- tetragonal BaScNi4P4 (P4/mmm, No. 123): r2SCAN meta-GGA orbital-resolved DOS at EF for Ba 5d (eV⁻¹ per Ba atom) 0.29, orbital-resolved DOS at EF for Sc 3d (eV⁻¹ per Sc atom) 0.49, orbital-resolved DOS at EF for Ni 3d (eV⁻¹ per Ni atom) 0.66, orbital-resolved DOS at EF for P 3p (eV⁻¹ per P atom) 0.41